Calculated properties

ScSb (space group P213); PET-OMat-S (machine-learned potential); polycrystalline longitudinal elastic wave velocity v_l 4.570 km/s; polycrystalline transverse sound velocity 2.659 km/s; Debye temperature (elastic) 306.0 K
ordered Na₀.₅Li₀.₅CaSb₀.₂₅As₀.₂₅P₀.₅ (space group Pm); PBEsol; polycrystalline longitudinal elastic wave velocity v_l 4.893 km/s; polycrystalline transverse sound velocity 2.692 km/s; Debye temperature (elastic) 302.5 K